{"formula": "HgMgBi", "sg": "P4/nmm", "xc": "MS2", "volume of the unit cell [Å³]": 148.8, "number of atoms in the cell": 6}
{"formula": "Rb2MnBr4", "sg": "I4/mmm", "xc": "r2SCAN+U", "volume of the unit cell [Å³]": 489.9, "number of formula units Z": 2}
{"formula": "AgAsO2", "sg": "C2/m", "xc": "SevenNet-0 (machine-learned potential)", "volume of the unit cell [Å³]": 278.0, "number of formula units Z": 4}
{"formula": "LaSbSe", "sg": "P4/nmm", "xc": "r2SCAN+rVV10", "volume of the unit cell [Å³]": 167.5, "number of atoms in the cell": 6, "volume per atom [Å³]": 27.91}
{"formula": "ZrAuIn2", "sg": "P4/mmm", "xc": "DFT-HSE06", "volume of the unit cell [Å³]": 82.25, "number of atoms in the cell": 4}
{"formula": "YTiWIr2", "sg": "I-4m2", "xc": "r2SCAN+D3(BJ)-ATM", "volume of the unit cell (Z = 2) [Å³]": 191.7}
{"formula": "Nb4Ru5Pt", "sg": "C2/m", "xc": "PET-MAD-S 1.6 (machine-learned potential)", "volume of the unit cell (20 atoms) [Å³]": 311.1, "volume per atom [Å³]": 15.56}
{"formula": "Al2SeS", "sg": "P-6m2", "xc": "PBE+D4", "volume of the unit cell (8 atoms) [Å³]": 182.7}
{"formula": "Pb2SnHfO6", "sg": "P4/mmm", "xc": "SevenNet-l3i5 (machine-learned potential)", "volume of the unit cell (Z = 1) [Å³]": 141.9, "volume per atom [Å³]": 14.19}
{"formula": "Li2BiNbO6", "sg": "R-3", "xc": "DFT-r2SCAN", "volume of the unit cell (hexagonal axes, 30 atoms) [Å³]": 335.2}
{"formula": "CTe2", "sg": "R-3c", "xc": "optPBE-vdW", "volume of the unit cell (hexagonal axes, Z = 24) [Å³]": 2681}
{"formula": "CrNbS4", "sg": "Cmmm", "xc": "PET-OMat-S (machine-learned potential)", "volume of the unit cell [Å³]": 231.2, "number of atoms in the cell": 12, "volume per atom [Å³]": 19.27}